Simulation summary

Q: What does r²SCAN+SOC give for electrons in RbMgBO3 (space group P213)?
A: The Seebeck coefficient (1e+18 cm⁻³ doping, 600 K) is -497 μV/K, the Seebeck coefficient (1e+19 cm⁻³ doping, 600 K) is -301 μV/K and the Seebeck coefficient (1e+20 cm⁻³ doping, 600 K) is -127 μV/K.

Task: estimate the HSE06+SOC result for n-type conduction in orthorhombic LaI3 (space group Cmcm).
Answer: Seebeck coefficient (1e+18 cm⁻³ doping, 600 K) -592 μV/K, Seebeck coefficient (1e+19 cm⁻³ doping, 600 K) -394 μV/K, Seebeck coefficient (1e+20 cm⁻³ doping, 600 K) -201 μV/K and Seebeck coefficient (1e+21 cm⁻³ doping, 600 K) -71 μV/K

Task: estimate the r²SCAN+SOC result for holes in Cd2Si2As3P (space group C2).
Answer: Seebeck coefficient (1e+18 cm⁻³ doping, 600 K) 553 μV/K, Seebeck coefficient (1e+19 cm⁻³ doping, 600 K) 363 μV/K, Seebeck coefficient (1e+20 cm⁻³ doping, 600 K) 214 μV/K and Seebeck coefficient (1e+21 cm⁻³ doping, 600 K) 112 μV/K

Task: estimate the HSE06+SOC result for hole transport in rhombohedral TiAg2TeO6 (space group R3).
Answer: Seebeck coefficient (1e+18 cm⁻³ doping, 600 K) 823 μV/K, Seebeck coefficient (1e+19 cm⁻³ doping, 600 K) 625 μV/K, Seebeck coefficient (1e+20 cm⁻³ doping, 600 K) 426 μV/K and Seebeck coefficient (1e+21 cm⁻³ doping, 600 K) 228 μV/K

Task: estimate the r²SCAN+SOC result for hole transport in tetragonal ZnLaPO (space group P4/nmm) (remark: The undoped crystal's own electrons and holes change the coefficient by 10 μV/K or more up to 10¹⁸ per cm³ at 900 K, and the second set's often at heavier doping and lower temperature too. Those values hang on the gap, and on giving electrons and holes the same relaxation time. r2SCAN usually makes a gap too narrow. HSE06 gives these bands a gap of 1.40 eV).
Answer: Seebeck coefficient (1e+18 cm⁻³ doping, 600 K) 644 μV/K, Seebeck coefficient (1e+19 cm⁻³ doping, 600 K) 447 μV/K, Seebeck coefficient (1e+20 cm⁻³ doping, 600 K) 255 μV/K and Seebeck coefficient (1e+21 cm⁻³ doping, 600 K) 84 μV/K

Q: What does r²SCAN+SOC give for hole transport in monoclinic RhSc3C4 (space group C2/m) (remark: The undoped crystal's own electrons and holes change the coefficient by 10 μV/K or more up to 10²¹ per cm³ at 300 K, up to 10²¹ at 600 K and up to 10²¹ at 900 K, and the second set's often at heavier doping and lower temperature too. Those values hang on the overlap, and on giving electrons and holes the same relaxation time. r2SCAN can close a real gap)?
A: The Seebeck coefficient (1e+18 cm⁻³ doping, 600 K) is 19 μV/K, the Seebeck coefficient (1e+19 cm⁻³ doping, 600 K) is 19 μV/K, the Seebeck coefficient (1e+20 cm⁻³ doping, 600 K) is 22 μV/K and the Seebeck coefficient (1e+21 cm⁻³ doping, 600 K) is 38 μV/K.

Q: What does r²SCAN+SOC give for hole transport in tetragonal TiBa2Ge2O8 (space group P4bm)?
A: The Seebeck coefficient (1e+18 cm⁻³ doping, 600 K) is 804 μV/K, the Seebeck coefficient (1e+19 cm⁻³ doping, 600 K) is 605 μV/K, the Seebeck coefficient (1e+20 cm⁻³ doping, 600 K) is 406 μV/K and the Seebeck coefficient (1e+21 cm⁻³ doping, 600 K) is 204 μV/K.

Q: What does r²SCAN+SOC give for electrons in MgTe (space group R3m)?
A: The Seebeck coefficient (1e+18 cm⁻³ doping, 600 K) is -408 μV/K, the Seebeck coefficient (1e+19 cm⁻³ doping, 600 K) is -231 μV/K, the Seebeck coefficient (1e+20 cm⁻³ doping, 600 K) is -153 μV/K and the Seebeck coefficient (1e+21 cm⁻³ doping, 600 K) is -86 μV/K.

Q: What does r²SCAN+SOC give for n-type conduction in olivine-type Mg2GeS4?
A: The Seebeck coefficient (1e+18 cm⁻³ doping, 600 K) is -594 μV/K, the Seebeck coefficient (1e+19 cm⁻³ doping, 600 K) is -397 μV/K, the Seebeck coefficient (1e+20 cm⁻³ doping, 600 K) is -209 μV/K and the Seebeck coefficient (1e+21 cm⁻³ doping, 600 K) is -64 μV/K.

Task: estimate the HSE06+SOC result for electrons in Ba4ZrTi3O12 (space group I4mm).
Answer: Seebeck coefficient (1e+18 cm⁻³ doping, 600 K) -610 μV/K, Seebeck coefficient (1e+19 cm⁻³ doping, 600 K) -413 μV/K, Seebeck coefficient (1e+20 cm⁻³ doping, 600 K) -227 μV/K and Seebeck coefficient (1e+21 cm⁻³ doping, 600 K) -104 μV/K

Q: What does r²SCAN+SOC give for hole transport in trigonal HgGeTe (space group P3m1) (remark: The undoped crystal's own electrons and holes change the coefficient by 10 μV/K or more up to 10²¹ per cm³ at 300 K, up to 10²¹ at 600 K and up to 10²¹ at 900 K, and the second set's often at heavier doping and lower temperature too. Those values, of which some even have their sign reversed, hang on the overlap, and on giving electrons and holes the same relaxation time. r2SCAN can close a real gap. HSE06 gives these bands no gap)?
A: The Seebeck coefficient (1e+18 cm⁻³ doping, 600 K) is -11 μV/K, the Seebeck coefficient (1e+19 cm⁻³ doping, 600 K) is -11 μV/K, the Seebeck coefficient (1e+20 cm⁻³ doping, 600 K) is -11 μV/K and the Seebeck coefficient (1e+21 cm⁻³ doping, 600 K) is -9 μV/K.

Task: estimate the HSE06+SOC result for n-type conduction in monoclinic MgBaP2O7 (space group P21/c).
Answer: Seebeck coefficient (1e+18 cm⁻³ doping, 600 K) -496 μV/K, Seebeck coefficient (1e+19 cm⁻³ doping, 600 K) -301 μV/K and Seebeck coefficient (1e+20 cm⁻³ doping, 600 K) -127 μV/K

Q: What does r²SCAN+SOC give for n-type conduction in trigonal Rb3Sb2Br9 (space group P-3m1)?
A: The Seebeck coefficient (1e+18 cm⁻³ doping, 600 K) is -639 μV/K, the Seebeck coefficient (1e+19 cm⁻³ doping, 600 K) is -441 μV/K, the Seebeck coefficient (1e+20 cm⁻³ doping, 600 K) is -244 μV/K and the Seebeck coefficient (1e+21 cm⁻³ doping, 600 K) is -61 μV/K.

Task: estimate the r²SCAN+SOC result for hole transport in hexagonal K3Ta3O12B2 (space group P-62m) (remark: The holes are so heavy that they may hop rather than move in bands, which the calculation assumes).
Answer: Seebeck coefficient (1e+18 cm⁻³ doping, 600 K) 824 μV/K, Seebeck coefficient (1e+19 cm⁻³ doping, 600 K) 626 μV/K, Seebeck coefficient (1e+20 cm⁻³ doping, 600 K) 427 μV/K and Seebeck coefficient (1e+21 cm⁻³ doping, 600 K) 230 μV/K

Q: What does r²SCAN+SOC give for n-type conduction in monoclinic AlAsS3 (space group C2/m)?
A: The Seebeck coefficient (1e+18 cm⁻³ doping, 600 K) is -634 μV/K, the Seebeck coefficient (1e+19 cm⁻³ doping, 600 K) is -436 μV/K, the Seebeck coefficient (1e+20 cm⁻³ doping, 600 K) is -241 μV/K and the Seebeck coefficient (1e+21 cm⁻³ doping, 600 K) is -73 μV/K.

Task: estimate the r²SCAN+SOC result for n-type conduction in monoclinic HgAg2SiTe3Se (space group Cm) (remark: The undoped crystal's own electrons and holes change the coefficient by 10 μV/K or more up to 10¹⁸ per cm³ at 600 K and up to 10¹⁹ at 900 K, and the second set's often at heavier doping and lower temperature too. Those values hang on the gap, and on giving electrons and holes the same relaxation time. r2SCAN usually makes a gap too narrow. HSE06 gives these bands a gap of 0.83 eV).
Answer: Seebeck coefficient (1e+18 cm⁻³ doping, 600 K) -440 μV/K, Seebeck coefficient (1e+19 cm⁻³ doping, 600 K) -290 μV/K, Seebeck coefficient (1e+20 cm⁻³ doping, 600 K) -144 μV/K and Seebeck coefficient (1e+21 cm⁻³ doping, 600 K) -41 μV/K

Q: What does r²SCAN+SOC give for n-type conduction in monoclinic ordered In1.75Ga0.25O3 (space group C2/c)?
A: The Seebeck coefficient (1e+18 cm⁻³ doping, 600 K) is -383 μV/K, the Seebeck coefficient (1e+19 cm⁻³ doping, 600 K) is -195 μV/K and the Seebeck coefficient (1e+20 cm⁻³ doping, 600 K) is -62 μV/K.

Task: estimate the r²SCAN+SOC result for hole transport in orthorhombic Al2GeO4 (space group Ama2).
Answer: Seebeck coefficient (1e+18 cm⁻³ doping, 600 K) 772 μV/K, Seebeck coefficient (1e+19 cm⁻³ doping, 600 K) 574 μV/K, Seebeck coefficient (1e+20 cm⁻³ doping, 600 K) 376 μV/K and Seebeck coefficient (1e+21 cm⁻³ doping, 600 K) 182 μV/K

Q: What does r²SCAN+SOC give for electrons in HP-KB3O5 (space group C2/c)?
A: The Seebeck coefficient (1e+18 cm⁻³ doping, 600 K) is -528 μV/K, the Seebeck coefficient (1e+19 cm⁻³ doping, 600 K) is -331 μV/K and the Seebeck coefficient (1e+20 cm⁻³ doping, 600 K) is -151 μV/K.

Task: estimate the r²SCAN+SOC result for hole transport in tetradymite-type Sb2Te2Se (space group R-3m) (remark: The undoped crystal's own electrons and holes change the coefficient by 10 μV/K or more up to 10¹⁸ per cm³ at 300 K, up to 10¹⁹ at 600 K and up to 10²⁰ at 900 K, and the second set's often at heavier doping and lower temperature too. Those values hang on the gap, and on giving electrons and holes the same relaxation time. r2SCAN usually makes a gap too narrow. HSE06 gives these bands a gap of 0.03 eV).
Answer: Seebeck coefficient (1e+19 cm⁻³ doping, 600 K) 261 μV/K, Seebeck coefficient (1e+20 cm⁻³ doping, 600 K) 200 μV/K and Seebeck coefficient (1e+21 cm⁻³ doping, 600 K) 75 μV/K

Q: What does r²SCAN+SOC give for hole transport in rhombohedral Pd2KO3 (space group R-3m) (remark: The undoped crystal's own electrons and holes change the coefficient by 10 μV/K or more up to 10¹⁹ per cm³ at 600 K and up to 10²⁰ at 900 K, and the second set's often at heavier doping and lower temperature too. Those values hang on the gap, and on giving electrons and holes the same relaxation time. r2SCAN usually makes a gap too narrow. HSE06 gives these bands a gap of 1.71 eV)?
A: The Seebeck coefficient (1e+18 cm⁻³ doping, 600 K) is 213 μV/K, the Seebeck coefficient (1e+19 cm⁻³ doping, 600 K) is 374 μV/K, the Seebeck coefficient (1e+20 cm⁻³ doping, 600 K) is 285 μV/K and the Seebeck coefficient (1e+21 cm⁻³ doping, 600 K) is 127 μV/K.

Q: What does HSE06+SOC give for hole transport in monoclinic Sn3F8 (space group P21/c)?
A: The Seebeck coefficient (1e+18 cm⁻³ doping, 600 K) is 754 μV/K, the Seebeck coefficient (1e+19 cm⁻³ doping, 600 K) is 556 μV/K, the Seebeck coefficient (1e+20 cm⁻³ doping, 600 K) is 358 μV/K and the Seebeck coefficient (1e+21 cm⁻³ doping, 600 K) is 164 μV/K.

Task: estimate the HSE06+SOC result for n-type conduction in kieserite-type MgSeO4·H2O.
Answer: Seebeck coefficient (1e+18 cm⁻³ doping, 600 K) -500 μV/K, Seebeck coefficient (1e+19 cm⁻³ doping, 600 K) -305 μV/K and Seebeck coefficient (1e+20 cm⁻³ doping, 600 K) -129 μV/K

Q: What does HSE06+SOC give for n-type conduction in tetragonal Ti3Bi4O12?
A: The Seebeck coefficient (1e+18 cm⁻³ doping, 600 K) is -502 μV/K, the Seebeck coefficient (1e+19 cm⁻³ doping, 600 K) is -306 μV/K, the Seebeck coefficient (1e+20 cm⁻³ doping, 600 K) is -129 μV/K and the Seebeck coefficient (1e+21 cm⁻³ doping, 600 K) is -64 μV/K.